Simulation summary

PBE+U gives TiFe<sub>2</sub>O<sub>5</sub> in No. 15 an energy of formation of -2.27 eV per atom. In experiments on TiFe2O5 (pseudobrookite, Cmcm), the formation enthalpy is -1753.5 kJ/mol (298 K).

r2SCAN gives BaLa2Ti3O10 in Cmcm an energy of formation of -3.57 eV per atom.